Calculated properties

| crystal | space group | system | theory | ΔE_f [eV atom⁻¹] |
|---|---|---|---|---|
| TiW | Cmmm | - | DFT-r2SCAN | 0.02 |
| Lu₂MoN₄ | Fd3̄m | no spin | DFT-r2SCAN | -1.26 |
| La₆AgSi₂ | Immm | - | DFT-r2SCAN | -0.43 |
| Mg₄ScAg₅ | P4/mmm | - | DFT-PBEsol | -0.26 |